Task: estimate the DFT (r2SCAN) result for Si7C [I-42m].
Answer: unit cell volume (Z = 2) 274.7 Å³

Q: What does r2SCAN+rVV10 give for In₃P₂As [P3m1, #156]?
A: The unit cell volume (Z = 1) is 158.0 Å³.

Task: estimate the DFT (r2SCAN) result for CuPt-ordered In₀.₅Ga₀.₅Sb.
Answer: unit cell volume (hexagonal axes, 12 atoms) 384.4 Å³

Q: What does DFT-PBE give for Ba2Ru2N3F3 [Fmm2]?
A: The unit cell volume (Z = 4) is 782.5 Å³ and the volume per atom is 19.56 Å³.

Q: What does PET-OMat-S (machine-learned potential) give for MgZrIrGa [F4̄3m, #216]?
A: The unit cell volume (Z = 4) is 267.3 Å³.

Task: estimate the DFT (r2SCAN) result for MgTiPt₆ [P4/mmm, #123].
Answer: unit cell volume 120.5 Å³ and number of formula units Z 1

Q: What does DFT (r2SCAN) give for MoFeIrSn [R3m, #160]?
A: The unit cell volume (hexagonal axes) is 185.6 Å³, the number of atoms in the cell is 12 and the volume per atom is 15.47 Å³.

Task: estimate the r2SCAN+rVV10 result for Sr4As2S [I-42d].
Answer: unit cell volume 807.2 Å³ and number of formula units Z 4

Q: What does MACE-MPA-0+D3(BJ) (machine-learned potential) give for Mg₂SiGeO₆ [Cm, #8]?
A: The unit cell volume is 194.1 Å³ and the number of formula units Z is 2.

Task: estimate the PET-MAD-S 1.6 (machine-learned potential) result for Ta4Nb3 [P6/mmm].
Answer: unit cell volume (Z = 1) 128.8 Å³ and volume per atom 18.40 Å³

Task: estimate the DFT (r2SCAN) result for BiAlF₆ [R3̄, #148].
Answer: unit cell volume (hexagonal axes, 24 atoms) 332.2 Å³

Q: What does DFT-PBEsol give for MgPd₂In₃ [P6/mmm, #191]?
A: The unit cell volume (Z = 1) is 125.1 Å³.